Simulation summary

CaPdIn in P-62m
functional: DFT (r2SCAN)
unit-cell volume: 202.7 Å³
number of formula units Z: 3
volume per atom: 22.52 Å³

NbMoSe4 in Cm
functional: GFN1-xTB (tight binding)
volume of the unit cell: 219.9 Å³
number of formula units Z: 2

CdSc2HfO6 in R3
functional: DFT (r2SCAN)
cell volume (hexagonal axes): 368.7 Å³
number of formula units Z: 3

antifluorite Na2Se in Fm-3m
functional: OFR2
unit-cell volume: 302.5 Å³
number of atoms in the cell: 12

Cs7NaPt4Br8Cl16 in Cmm2
functional: HSEsol
cell volume: 2211 Å³
number of atoms in the cell: 72

NbCoSi in Pnma
functional: PET-OMat-S (machine-learned potential)
unit cell volume (12 atoms): 161.9 Å³

beta-lanthanum pentaborate
functional: DFT (r2SCAN)
conventional cell volume (60 atoms): 597.0 Å³
volume per atom: 9.950 Å³

Mg2PbSe3 in C2/m
functional: MACE-MPA-0+D3(BJ) (machine-learned potential)
cell volume: 274.6 Å³
number of atoms in the cell: 12

rock-salt aluminum nitride
functional: DFT-LDA
cell volume V (Z = 4): 64.18 Å³

K3Li2Ag4Sb3S12 in I-4
functional: r²SCAN+rVV10
cell volume (Z = 2): 1162 Å³

β-barium hexafluorozirconate
functional: r²SCAN+D3(BJ)-ATM
cell volume: 475.2 Å³
number of formula units Z: 4

PdCo3Ni3 in R3m
functional: DFT (r2SCAN)
unit cell volume (hexagonal axes, 21 atoms): 238.8 Å³

Rb9Te10 in P2/m
functional: r²SCAN+rVV10
volume of the conventional unit cell: 754.1 Å³
number of formula units Z: 1

Hf3NbGa2N2 in P3m1
functional: hybrid DFT (HSE06)
unit cell volume: 120.4 Å³
number of formula units Z: 1
volume per atom: 15.05 Å³

Ca3ScPd4 in P4/mmm
functional: DFT (r2SCAN)
unit cell volume: 164.6 Å³
number of atoms in the cell: 8

Sr3CeS7 in Imm2
functional: r²SCAN+rVV10
volume of the conventional unit cell (22 atoms): 549.3 Å³

KLi2PaBr8 in C2/m
functional: r²SCAN+rVV10
volume of the conventional unit cell: 800.6 Å³
number of formula units Z: 2

As2SO6 in C2/c
functional: DFT (PBEsol)
remark: doubtful: two programs disagree under PBEsol
unit-cell volume: 485.6 Å³
number of atoms in the cell: 36

PdFe3F8 in P1
functional: PBE+U
unit cell volume: 145.0 Å³
number of formula units Z: 1

Pd8AgGa2 in C2/m
functional: DFT (r2SCAN)
conventional cell volume (22 atoms): 333.5 Å³

iron trialuminide in P42/mnm
functional: BEEF-vdW
volume of the conventional unit cell: 249.7 Å³
number of formula units Z: 4

La2Ni2Cd3 in Cmmm
functional: DFT (r2SCAN)
unit-cell volume: 317.1 Å³
number of atoms in the cell: 14
volume per atom: 22.65 Å³

ZrTaMo6 in Amm2
functional: DFT (r2SCAN)
cell volume: 263.5 Å³
number of formula units Z: 2
volume per atom: 16.47 Å³

CoNiGeSi in Pmn21
functional: DFT-LDA
conventional cell volume (8 atoms): 95.70 Å³
volume per atom: 11.96 Å³